DFT results

Ba2PdIn3 [Cm] was studied in r2SCAN, where its shear modulus of elasticity equals 14.1 GPa, its elastic modulus (E) equals 37.2 GPa, its Poisson's ratio ν equals 0.32, its crystal density equals 6.47 g/cm3, its bulk modulus −V(∂P/∂V) equals 30.7 GPa and its universal elastic anisotropy (A_U) equals 3.9.